{"compound": "Y₃NiIn₃Si₂", "space_group": "#189", "method": "DFT (r2SCAN)", "reflectance (450 nm) [%]": 51, "reflectance (550 nm) [%]": 50, "reflectance (633 nm) [%]": 47, "reflectance (650 nm) [%]": 47}